{"compound": "PtZr2", "space_group": "I4/mcm", "system": "(321) surface", "method": "r2SCAN meta-GGA", "surface energy γ [J m-2]": 1.97}
{"compound": "Zn3Nb3N", "space_group": "Fd-3m", "system": "(311) surface", "method": "r2SCAN+rVV10", "surface energy γ [J m-2]": 2.57}
{"compound": "scheelite-type HfGeO4", "system": "(101) surface, d_slab = 4.4 Å", "method": "vdW-DF3-opt1", "remark": "doubtful: it includes the strain energy of another functional's geometry", "surface energy γ [J m-2]": 1.44}
{"compound": "In3Ho", "space_group": "Pm-3m", "system": "(111) surface, d_slab = 5.3 Å", "method": "SevenNet-0 (machine-learned potential)", "surface energy γ [J m-2]": 0.59}
{"compound": "Al2Pd3Mg", "space_group": "P4/mmm", "system": "(100) surface, terminated by half a layer of MgAl2, with 3 Pd beneath", "method": "r2SCAN meta-GGA", "surface energy γ [J m-2]": 1.76}
{"compound": "CuMnSrGe2", "space_group": "I-4m2", "system": "(001) surface, terminated by half a layer of Sr, with Ge beneath", "method": "r2SCAN meta-GGA", "surface energy γ [J m-2]": 1.06}
{"compound": "Ga3Te", "space_group": "R-3m", "system": "(01-12) surface", "method": "DFT (PBEsol)", "surface energy γ [J m-2]": 0.38}
{"compound": "BaAg2SiSe2Te2", "space_group": "Fmm2", "system": "(110) surface, 10.9 Å film", "method": "DFT (PBEsol)", "surface energy γ [J m-2]": 0.22}